* SrAl2In2 (space group I4/mmm), random alloy: r2SCAN formation energy -0.31 eV per atom
* Cu2FeTi3(PO4)6 (space group P1): r²SCAN+U formation energy -2.49 eV per atom
* CdMg5S6 (space group P31m, No. 157): r2SCAN formation energy -1.51 eV per atom
* β-LiVO5P: r²SCAN+U formation energy -2.58 eV per atom